DFT results

| crystal | symmetry | method | result |
|---|---|---|---|
| rock-salt NaF | - | PET-OMAD-S (machine-learned potential) | volume of the unit cell (Z = 4) 100.4 Å³; volume per atom 12.55 Å³ |
| CuAgIn4 | P4/mmm | GGA-PBEsol | volume of the unit cell (6 atoms) 131.5 Å³ |
| Sr2MgWO6 | Fm-3m | GGA-PBE | volume of the unit cell (Z = 4) 509.4 Å³; volume per atom 12.73 Å³ |
| cubic Ti3Zn3C | Fd-3m, no. 227 | r²SCAN | volume of the unit cell 1520 Å³; number of formula units Z 16 |